1. stannite-type Cu2CdSnSe4: PET-MAD-S 1.6+D3(BJ) (machine-learned potential) volume of the unit cell 386.4 Å³, number of atoms in the cell 16, volume per atom 24.15 Å³
2. Ga3Al3As2Sb4 (P3m1): DFT-PBEsol volume of the unit cell (Z = 1) 324.0 Å³
3. Rb2LiLu(BO3)2 (P-3m1): DFT-HSE06 volume of the unit cell (12 atoms) 158.2 Å³, volume per atom 13.18 Å³
4. RbFe4Ni3As2 (R-3m): DFT-r2SCAN volume of the unit cell (hexagonal axes) 482.4 Å³, number of formula units Z 3
5. PbAc2I2 (P-3m1): r2SCAN+rVV10 volume of the unit cell (Z = 1) 221.7 Å³
6. pyrite-type NiSe2 (Pa-3): r2SCANh volume of the unit cell (Z = 4) 224.0 Å³
7. Ru8Ag (I4/mmm): DFT-PBEsol volume of the unit cell 246.7 Å³, number of atoms in the cell 18, volume per atom 13.70 Å³
8. Hf3Si3As8 (C2): DFT-PBEsol volume of the unit cell (28 atoms) 601.2 Å³
9. CrMoO6 (P4/mmm): DFT-PBE volume of the unit cell 102.8 Å³, number of atoms in the cell 8
10. RuCrCoGa (F-43m): r2SCAN+rVV10 volume of the unit cell 197.2 Å³, number of atoms in the cell 16
11. WRuIrCo (Pmmm): LAK volume of the unit cell 54.83 Å³, number of formula units Z 1
12. Ni2HfGe2 (I4/mmm): DFT-PBEsol volume of the unit cell (Z = 2) 142.8 Å³
13. Sb2SeTe2 (C2/m): HSE06+D3(BJ) volume of the unit cell 287.4 Å³, number of formula units Z 2
14. ZrSe2 (P42/nmc): PBE+D3(BJ) volume of the unit cell 140.5 Å³, number of atoms in the cell 6
15. Ti2TaVSi4 (Pmmm): DFT-PBEsol volume of the unit cell 112.9 Å³, number of formula units Z 1, volume per atom 14.11 Å³
16. SnO2 (C2/m): DFT-PBEsol volume of the unit cell 231.8 Å³, number of atoms in the cell 18